Cs<sub>2</sub>Cd<sub>2</sub>SSe<sub>2</sub> (C2/m, no. 12), +1% (100) biaxial strain; SevenNet-0+D3(BJ) (machine-learned potential); minimum optical phonon frequency ω<sub>min</sub> at the Γ point (imaginary modes negative) 33.52 cm^-1
LaV2Al20 (Fd-3m); HSE06+D3; net magnetic moment μ 0.00 μB per atom